DFT results

Q: What does r²SCAN+rVV10 give for Cs2GeTeO6 (P-31c)?
A: The unit cell volume (Z = 2) is 381.2 Å³ and the volume per atom is 19.06 Å³.

Task: estimate the LDA result for Al2Ga2As3Sb (Pm).
Answer: cell volume V 188.9 Å³ and number of atoms in the cell 8

Task: estimate the r²SCAN+U result for CoWO4·H2O (C2/c).
Answer: conventional cell volume (36 atoms) 433.1 Å³ and volume per atom 12.03 Å³

Task: estimate the SevenNet-0 (machine-learned potential) result for Al2In3SbTe6 (C2/m).
Answer: unit cell volume 742.2 Å³ and number of formula units Z 2

Task: estimate the PBEsol result for NbCuO3 (C2/m).
Answer: conventional cell volume 553.2 Å³ and number of formula units Z 8

Task: estimate the r²SCAN result for Zn2NbTa (P4mm).
Answer: unit cell volume 66.53 Å³ and number of formula units Z 1

Task: estimate the PET-OMat-S (machine-learned potential) result for VTiHf2O8 (P-1).
Answer: cell volume V (Z = 1) 139.1 Å³

Q: What does PBE give for GeSiO4 (I41md)?
A: The conventional cell volume is 213.2 Å³ and the number of formula units Z is 4.

Q: What does r²SCAN give for MgCu2Te2 (Fdd2)?
A: The unit cell volume (Z = 8) is 927.2 Å³.

Q: What does HSE06 give for SnAlLa2 (Amm2)?
A: The conventional cell volume (Z = 2) is 247.4 Å³.

Task: estimate the r²SCAN result for NaBrF6 (R-3m).
Answer: cell volume V (hexagonal axes) 361.6 Å³ and number of formula units Z 3

Q: What does rev-vdW-DF2 give for Bi4RuBr2 (I4/m) (remark: doubtful: the cell's symmetry or starting geometry may have kept it from a lower structure)?
A: The unit-cell volume (Z = 4) is 879.4 Å³.

Q: What does r²SCAN give for CoV (Pm-3m)?
A: The cell volume is 24.11 Å³, the number of formula units Z is 1 and the volume per atom is 12.05 Å³.

Q: What does non-SCC DFTB (tight binding) give for silica (P21/c)?
A: The unit-cell volume is 318.5 Å³ and the number of formula units Z is 8.

Q: What does r²SCAN give for AlInPAs (Pmm2)?
A: The cell volume is 96.61 Å³ and the number of formula units Z is 1.

Task: estimate the r²SCAN result for CuNb7 (I4/mmm).
Answer: volume of the unit cell (Z = 2) 277.5 Å³

Task: estimate the SevenNet-l3i5 (machine-learned potential) result for CuO2 (Fd-3m).
Answer: unit cell volume (Z = 16) 558.2 Å³

Q: What does HSE06 give for Ca3V2O8 (Cmce)?
A: The volume of the unit cell is 728.0 Å³ and the number of atoms in the cell is 52.

Task: estimate the r²SCAN+D3(BJ) result for Te4O9 (R-3).
Answer: cell volume V (hexagonal axes, Z = 6) 1098 Å³ and volume per atom 14.07 Å³

Q: What does r²SCAN give for Th4Lu4La3 (I4/mmm)?
A: The conventional cell volume is 711.5 Å³, the number of formula units Z is 2 and the volume per atom is 32.34 Å³.

Q: What does r²SCAN give for CdRuBa2O6 (C2/m)?
A: The cell volume (Z = 2) is 286.5 Å³.

Q: What does PBEsol give for Zn2Mn (Pmn21)?
A: The conventional cell volume is 158.0 Å³, the number of atoms in the cell is 12 and the volume per atom is 13.17 Å³.

Task: estimate the r²SCANh result for Ga3Al5O12 (P-1).
Answer: volume of the conventional unit cell 708.0 Å³ and number of atoms in the cell 80

Task: estimate the PET-OMAD-S (machine-learned potential) result for Ge5Si (Imm2).
Answer: unit cell volume 266.8 Å³, number of formula units Z 2 and volume per atom 22.23 Å³